Computed values

## ordered Sr$_{0.5}$Ca$_{0.5}$AlSi (space group P$\bar{3}$m1, #164)
r2SCAN results
elastic constant (C11): 151 GPa
elastic constant (C12): 52.7 GPa
elastic constant (C13): 20.3 GPa
elastic constant (C33): 75.8 GPa
elastic constant (C44): 37.7 GPa
elastic constant (C14): 0.2 GPa

## Mg6PdAu3 (space group P21/m)
r2SCAN results
states at Fermi level with spin-orbit coupling: 0.29 per eV per atom

## Br2 C1 Sc2 (space group P$\bar{3}$m1, #164)
r²SCAN+SOC results
valence spin splitting: 0.00 meV
valence spin splitting coefficient α: 0.00 eV Å
conduction spin splitting: 0.00 meV
conduction spin splitting coefficient α: 0.00 eV Å

## NiRhSe6 (space group P-1)
r2SCAN results
largest spin moment within a sphere: 0.17 μB

## Ni1 Rh1 Sn1 Ti1 (space group I$\bar{4}$m2, #119)
r2SCAN results
wavelength (dip in reflectance): 660 nm
reflectance (dip in reflectance): 50 %

## Br6 Ce1 In3 (space group P2$_{1}$/c, #14)
r²SCAN+U results
computed band gap: 2.1 eV

## ordered InP$_{0.5}$As$_{0.5}$ (space group P3m1, #156)
r2SCAN results
lowest optical phonon at the zone centre (negative if imaginary): 38.42 cm⁻¹

## Ge5 Ru3 Tb2 (space group Ibam, #72)
r2SCAN results
resistivity times mean free path along worst axis: 212 ×10⁻¹⁶ Ω m²

## Li4 Se4 Si1 (space group Cmcm, #63)
r²SCAN shifted to the HSE06 gap results
onset of direct absorption at 1 per μm: 3.54 eV
computed onset above band gap: 0.59 eV
onset of direct absorption at 10 per μm: 4.15 eV
direct absorption at 589 nm: 0.00 per μm
efficiency of an ideal solar cell 0.5 μm thick by direct absorption: 1.1 %

## Co3 Ta1 Ti4 (space group P4/mmm, #123), uniaxially strained by +1.6% along [110]
HSE06 results
remark: without LO-TO splitting
highest zone-center phonon: 326 cm⁻¹

## In5 La1 Ru1 (space group P4/mmm, #123)
r2SCAN results
states at the Fermi level per eV per atom of its element (La 5d): 0.41
states at the Fermi level per eV per atom of its element (La 4f): 0.084
states at the Fermi level per eV per atom of its element (Ru 4d): 0.74
states at the Fermi level per eV per atom of its element (In 5s): 0.028
states at the Fermi level per eV per atom of its element (In 5p): 0.22

## Cu2 Mg1 S2 Se2 Si1 (space group Fmm2, #42), N$_{Se}$ center, growth conditions giving the lowest defect formation energy
r²SCAN with HSE06 band edges results
remark: further charges may be stable
formation energy with Fermi level in mid gap: 1.90 eV